DFT-r2SCAN predicts that the (011) surface of NaBa3O (Amm2) (remark: on the Ba side of (011), N next to Ba, H to O) has a dissociative chemisorption energy of NH₃ with fragments on neighbouring sites at the r²SCAN level of -0.28 eV.